crystal & symmetry & system & functional & remark & result \\
\hline
VNb3C2N2 & P3m1 & - & r2SCAN & - & E$_f$ -0.8 eV/atom \\
Sn$_2$GeS$_3$ & Pnma, #62 & - & HSE06 & - & computed VBM–CBM gap 1.1 eV \\
Hf$_3$NbGa$_2$ & Cmmm, #65 & - & r2SCAN & - & plasma energy 3.41 eV; root mean square (RMS) electron velocity on the Fermi surface 3.53 ×10⁵ m/s; product of resistivity and mean free path 16.1 ×10⁻¹⁶ Ω m²; smallest intraband plasma frequency 2.91 eV; largest principal value of ω$_p$ 3.90 eV; product of bulk resistivity and mean free path (ρ$_{0λ}$) along the optimal axis 12.8 ×10⁻¹⁶ Ω m² \\
CaAg2Au & P21/c & - & r2SCAN & - & volume per atom 21 Å³/atom \\
ZrTi$_2$Pd$_3$ & P4/mmm, #123 & - & r2SCAN & - & Curie-Weiss temperature θ$_{CW}$ 274 K \\
MnHfSe$_4$ & P2/m, #10 & - & r2SCAN+rVV10 & - & largest spin magnetic moment in an atom-centered sphere 3.28 Bohr magnetons \\
Mn2ZnC & P63/mmc & - & r2SCAN & the magnetic order is undecided & maximum on-site magnetic moment 2.55 Bohr magnetons; saturation magnetization 0.00 T; magnitude of the spin polarization at the Fermi level 0.00 %; min(E$_{non}$-FM) − E$_{FM}$ -3 meV per magnetic atom \\
Sr$_4$MgSb$_3$O$_{12}$ & Im$\bar{3}$m, #229 & - & r2SCAN & - & elastic stiffness constant C$_{11}$ 273 GPa; elastic stiffness constant C$_{12}$ 78.8 GPa; elastic stiffness constant C$_{44}$ 85.5 GPa \\
Ba$_3$Au$_2$Zn & P4/mmm, #123 & - & r2SCAN & - & optical dielectric constant (real part, 633 nm) -3.4; ε$_2$ at 633 nm 6.7 \\
Rb2In2As2O7 & P-3m1 & - & r2SCAN & - & volume per atom 21 Å³/atom \\
BaPtIn4 & Cmcm & - & r2SCAN & - & DOS at E$_F$ with SOC 0.35 per eV per atom \\
Na$_2$Li$_2$SeS & P4mm, #99 & - & r2SCAN & - & electric field gradient V$_{zz}$ at S -0.035 ×10²¹ V/m²; quadrupole asymmetry parameter for sulfur 0.00; size of the S NMR quadrupolar coupling C$_Q$ 0.059 MHz; maximum sulfur nuclear quadrupole resonance (NQR) frequency 0.030 MHz \\
Mg$_3$CuSn & Pmma, #51 & - & r2SCAN & - & absorption cross section per unit volume of a small sphere in water from 400 to 700 nm 8.8 μm²/μm³; absorption cross section per unit volume of a small sphere in water from 700 to 1350 nm 2.6 μm²/μm³ \\
BaNbNO2 & P4mm & on the lattice of SrNbNO2 & r2SCAN & - & computed direct band gap 2.214 eV \\
Cs$_2$PtP$_2$ & Cmcm, #63 & - & LDA & without LO-TO splitting & maximum zone-center phonon frequency (no LO-TO splitting) 504 cm⁻¹ \\
Ni3Cu2Ga2 & C2/m & - & r2SCAN & - & d$_{NN}$(Ni–Ga) 2.41 Å; nearest-neighbour Ni–Ni distance 2.48 Å; nearest-neighbour Cu–Cu distance 2.52 Å \\
BaNiGe$_3$ & Cmcm, #63 & - & r2SCAN & - & perceptual lightness L* 78; a* value -1; CIELAB b* 3; metric chroma C*$_{ab}$ 3 \\
VMoO$_5$ & Cm, #8 & - & r2SCAN+U+rVV10 shifted to the HSE06 gap & - & static index of refraction (electronic only) 2.57; ε$_{inf}$ 6.61; refractive index at 589 nm 2.54; static electronic birefringence 0.766; Δn at 589 nm 0.379; photon energy hν at the 1 per micron onset of direct absorption 1.67 eV \\
YFeAl4 & Pmma & - & r2SCAN & - & bulk elastic modulus 93 GPa \\
Cs₂IrCl₄F₂ & C2/m & - & r2SCAN+rVV10 shifted to the HSE06 gap & - & static index of refraction (electronic only) 1.84; ε$_{inf}$ 3.37; refractive index at 589 nm 1.77; static electronic birefringence 0.157; Δn at 589 nm 0.237; photon energy hν at the 1 per micron onset of direct absorption 1.76 eV \\
Mn$_2$Fe$_7$ & P$\bar{3}$m1, #164 & - & r2SCAN & - & electric field gradient V$_{zz}$ at Mn -0.47 ×10²¹ V/m²; quadrupole asymmetry parameter for manganese 0.00; size of the Mn NMR quadrupolar coupling C$_Q$ 3.79 MHz; maximum manganese nuclear quadrupole resonance (NQR) frequency 1.14 MHz \\
HfZr3Ge2 & Fmm2 & - & r2SCAN & - & electric field gradient V$_{zz}$ at Hf -4.21 ×10²¹ V/m²; quadrupole asymmetry parameter for hafnium 0.54; size of the Hf NMR quadrupolar coupling C$_Q$ 343 MHz; maximum hafnium nuclear quadrupole resonance (NQR) frequency 71.2 MHz; electric field gradient V$_{zz}$ at Ge 13.4 ×10²¹ V/m²; quadrupole asymmetry parameter for germanium 0.02 \\
LiYSe$_2$ & R$\bar{3}$m, #166 & - & r2SCAN+SOC & - & intrinsic σ/τ at 900 K 8.3e-05 ×10¹⁸ per Ω m s \\
Li2Ni(PO4)F & Pnma & - & r2SCAN+U & - & volume per atom 10 Å³/atom \\
Al6C3N2 & R-3m & (0001) surface, ending in Al over C & r2SCAN & - & surface formation energy 1.2 J/m2 \\
NbGeSb & P4/nmm, #129 & temperature: 1200 & PET-MAD corrected by r2SCAN, by classical dynamics & - & average linear CTE (300–1200 K, MD with a DFT-corrected MLIP) 10.6 ×10⁻⁶ K⁻¹ \\
Ba$_2$CuAgSb$_2$ & P$\bar{6}$m2, #187 & +2% uniaxial strain along [11-20], other dimensions held & HSE06 & - & computed direct band gap 0.925 eV; strain-induced change in total energy 3.789 meV/atom; applied uniaxial stress (σ > 0 for tension) 1.834 GPa \\
CoPt$_3$O$_8$ & R$\bar{3}$m, #166 & at 600 K & r2SCAN+rVV10 & - & cubic anharmonicity of the forces at classical thermal amplitudes as a percentage of the harmonic term 16; percentage contribution of four-phonon processes to the scattering of heat-carrying phonons 8; coherence contribution to lattice thermal conductivity in percent 1 \\
C$_{11}$H$_{18}$N$_6$ & P$\bar{1}$, #2 & - & r2SCAN+rVV10 & - & energy separation between the two highest valence bands 0.01 eV \\
TcSi3 on amorphous ZrO2 & - & - & r2SCAN with HSE06 band edges & a learned potential made the glass; doubtful & p-type Schottky barrier height 4.028 eV \\
Au5NiBi & P4/mmm & - & r2SCAN & - & near-Fermi-level density of states (DOS, window half-width ≈ 0.2 eV) 0.498 states/eV per atom \\
Hf$_2$Si/Si (001) stack, with Mg segregated at the interface & - & - & r2SCAN with HSE06 band edges & this method failed its lab check & n-type Schottky barrier height 0.34 eV; p-type Schottky barrier height 0.78 eV \\